DFT results

Calculations on silicon-I with WC yield a unit cell volume (8 atoms) of 163.1 Å³ and a volume per atom of 20.39 Å³.
With r²SCAN+U, we obtain for La2Cu2O5 [P42/m] a unit cell volume (18 atoms) of 245.2 Å³.
With r²SCAN+rVV10, we obtain for the lanthanum palladium arsenide LaPdAs [No. 109] a volume of the unit cell (Z = 4) of 269.7 Å³.
With HSE06, we obtain for NaCuHgGeSSe3 [P1] a volume of the conventional unit cell (8 atoms) of 200.4 Å³.
Calculations on PbCdSe2O6 [Pm] with PBEsol yield a cell volume V (10 atoms) of 144.8 Å³.
Calculations on YRh4B4 [P42/nmc] with r2SCAN yield a cell volume (18 atoms) of 209.0 Å³.
Calculations on the molybdenum bromide MoBr$_{6}$ [No. 162] with HSE06+D3(BJ) yield a cell volume V (Z = 1) of 192.9 Å³.
Calculations on aluminum dichloride [No. 52] with PBEsol yield a unit cell volume of 667.6 Å³ and a number of formula units Z of 8.
Calculations on LiZnPTe$_{3}$Se [No. 1] with PET-OMAD-S (machine-learned potential) (remark: doubtful: the cells may differ in a second way, such as a distortion that only some of them made, so their differences needn't come from the stated change) yield a volume of the conventional unit cell of 199.1 Å³, a number of atoms in the cell of 7 and a volume per atom of 28.45 Å³.
Calculations on the lithium magnesium tin sulfide Li$_{2}$MgSnS$_{4}$ [No. 82] with HSE06 yield a unit cell volume of 355.2 Å³, a number of formula units Z of 2 and a volume per atom of 22.20 Å³.
With r2SCAN, we obtain for the Sc-Ta-Ru compound Sc$_{3}$TaRu$_{4}$ [No. 139] a conventional cell volume of 256.8 Å³ and a number of formula units Z of 2.
Calculations on wolframite indium tantalate with MS0 yield a cell volume of 146.1 Å³ and a number of atoms in the cell of 12.
With PBEsol, we obtain for lonsdaleite (carbon) [No. 194] a unit cell volume of 22.57 Å³ and a number of atoms in the cell of 4.
With r²SCAN+U, we obtain for the iron vanadium oxide FeV$_{2}$O$_{6}$ [No. 14] a cell volume V (Z = 4) of 357.5 Å³.
With PBE, we obtain for NaCeTi2O6 [Pmc21] a cell volume (Z = 2) of 233.0 Å³.
Calculations on the gold mercury telluride Au$_{2}$HgTe$_{2}$ [No. 59] with r2SCAN yield a unit cell volume (Z = 2) of 257.3 Å³.